Calculated properties

B1 potassium bromide
functional: r²SCAN
calculated band gap: 5.07 eV
measured: band gap = 7.5 eV (NaCl structure, approximate value)

CuWO₃F₂ (P2₁/m, monoclinic), at 600 K
functional: r²SCAN
frequency below which heat is carried in 100 nm grains (50%): 83 cm-1
frequency below which heat is carried in 100 nm grains (90%): 734 cm-1

LaNiPO (P4/nmm, tetragonal)
functional: r²SCAN
shear modulus: 49.7 GPa
Young's modulus: 129 GPa
Poisson ratio: 0.29
density: 6.13 g/cm³
hydrostatic bulk modulus: 101 GPa
universal anisotropy index: 0.46

Sc₂RhAl (F4̄3m, cubic)
functional: r²SCAN shifted to the HSE06 gap
refractive index at long wavelengths: 4.85
electronic permittivity: 23.5
refractive index at 589 nm: 7.10
onset of direct absorption at 1 per μm: 1.29 eV
calculated onset above band gap: 0.60 eV
onset of direct absorption at 10 per μm: 1.30 eV